Calculated properties

According to r2SCAN meta-GGA, BeV2O6 [P43212] has a unit cell volume (Z = 4) of 534.2 Å³. At the r2SCAN meta-GGA level, Pd2Ga [Pnma] shows a unit-cell volume (12 atoms) of 175.2 Å³. According to r2SCAN meta-GGA, La2YWO3N3 [P21] has a conventional cell volume of 284.8 Å³ and a number of formula units Z of 2. According to mBEEF, ScIn₂GaN₄ [#160] has a unit cell volume (hexagonal axes) of 277.1 Å³ and a number of atoms in the cell of 24. At the PET-OMat-S (machine-learned potential) level, germanium oxide [#181] shows a cell volume (9 atoms) of 151.1 Å³. According to PET-OMAD-S (machine-learned potential), zinc(II) selenide [#156] has a unit cell volume (16 atoms) of 358.0 Å³ and a volume per atom of 22.37 Å³. According to r²SCAN+rVV10, Na₂AlO₂ [#166] has a unit cell volume (hexagonal axes, 15 atoms) of 186.2 Å³. According to r²SCAN+D4, GaBAs₂ [#160] has a volume of the unit cell (hexagonal axes) of 215.3 Å³ and a number of formula units Z of 3. According to MACE-MPA-0 (machine-learned potential), SrPtIn₂ [#63] has a unit cell volume (Z = 4) of 401.6 Å³. At the r²SCAN+rVV10 level, Sn2GeBr6 [P-31m] shows a unit-cell volume of 291.1 Å³, a number of formula units Z of 1 and a volume per atom of 32.35 Å³. According to r2SCAN meta-GGA, Sc₃Zr₃RuBi₂ [#189] has a volume of the unit cell (9 atoms) of 208.3 Å³ and a volume per atom of 23.14 Å³. At the WC level, SnGe [#164] shows a unit cell volume of 114.6 Å³ and a number of formula units Z of 2. At the r2SCAN meta-GGA level, AlCu [#59] shows a volume of the unit cell (Z = 2) of 52.77 Å³. According to mBEEF, In₆N₄PAs [#156] has a cell volume of 228.7 Å³ and a number of atoms in the cell of 12. At the r2SCAN meta-GGA level, Fe₄Ir₃Ga [#187] shows a unit-cell volume (Z = 1) of 106.3 Å³ and a volume per atom of 13.29 Å³. At the r2SCAN meta-GGA level, CaNbF6 [R-3m] shows a unit cell volume (hexagonal axes, 24 atoms) of 453.1 Å³. At the EAM (force field) level, bcc niobium metal shows a cell volume (2 atoms) of 36.20 Å³. According to DFT (PBEsol), CaAu₅Ga₂ [#71] has a conventional cell volume of 303.1 Å³, a number of formula units Z of 2 and a volume per atom of 18.94 Å³. According to HSE06 hybrid DFT, Zr2AgCd [P4/mmm] has a volume of the unit cell of 82.81 Å³ and a number of atoms in the cell of 4. At the PET-OMAD-S (machine-learned potential) level, TaWC₂ [#74] shows a volume of the unit cell of 339.2 Å³ and a number of formula units Z of 8. At the SevenNet-l3i5 (machine-learned potential) level, CsFeBr₄ [#123] shows a cell volume V of 207.3 Å³ and a number of formula units Z of 1. According to HSEsol, Cs₂BiCuCl₆ [#123] has a unit cell volume (10 atoms) of 284.9 Å³. According to r²SCAN+rVV10, Nb₈Ni [#139] has a unit cell volume of 307.3 Å³ and a number of formula units Z of 2. According to DFT (PBE), SrCaAl2O6 [P4/mmm] has a unit cell volume of 109.5 Å³ and a number of atoms in the cell of 10.